Calculated properties

formula	space group	functional	result
Ba2CoGe2O7	P-421m	HSE	theoretical min. direct gap 3.78 eV
Cu2ZnGeTe3S	Cm, monoclinic	r2SCANh	theoretical min. direct gap 0.68 eV; crystal density 5.71 g/cc
Li3LaCe2S6	C2/m, monoclinic	HSE	theoretical min. direct gap 2.70 eV
TlCdMoF7	Cmcm, orthorhombic	HSE	theoretical min. direct gap 3.80 eV
Sc2Hf3Ir3Cu2Sn2Sb3	R3m	HSE	theoretical min. direct gap 1.30 eV
CsBaFe3F12	C2/c, monoclinic	HSE	theoretical min. direct gap 4.73 eV
LiNbO3-type MgSnO3	-	HSE	theoretical min. direct gap 4.32 eV
Rb3NiPu2O9	P-3m1	r2SCAN+U	theoretical min. direct gap 0.16 eV; bandgap calculated with spin–orbit coupling (SOC) 0.00 eV
CdGeAsP	Cc, monoclinic	HSE	theoretical min. direct gap 1.03 eV; bandgap calculated with spin–orbit coupling (SOC) 1.01 eV
La2Te2S	Cmc21, orthorhombic	HSE	theoretical min. direct gap 1.85 eV; bandgap calculated with spin–orbit coupling (SOC) 1.65 eV; theoretical minimum vertical band gap in the presence of SOC 1.75 eV
Li2CdSiSe4	I-42m, tetragonal	HSE06+D3	theoretical min. direct gap 3.14 eV; bandgap calculated with spin–orbit coupling (SOC) 3.00 eV; crystal density 4.35 g/cc; signed distance to the hull of all other phases (positive above) 5 meV per atom
NaRhSeS	R3m, rhombohedral	r²SCAN	theoretical min. direct gap 1.10 eV
PbBiVO5	C2/m, monoclinic	HSE	theoretical min. direct gap 3.92 eV; bandgap calculated with spin–orbit coupling (SOC) 3.48 eV; theoretical minimum vertical band gap in the presence of SOC 3.77 eV
Sb2SiTe4	R-3m, rhombohedral	r2SCAN+rVV10	theoretical min. direct gap 0.21 eV; bandgap calculated with spin–orbit coupling (SOC) 0.00 eV
C32H36N8O2Tl2	P-1, triclinic	r2SCAN+rVV10	theoretical min. direct gap 4.62 eV; bandgap calculated with spin–orbit coupling (SOC) 4.54 eV
Cs3HgBr5	Pnma, orthorhombic	HSE	theoretical min. direct gap 3.62 eV; bandgap calculated with spin–orbit coupling (SOC) 3.50 eV; theoretical minimum vertical band gap in the presence of SOC 3.50 eV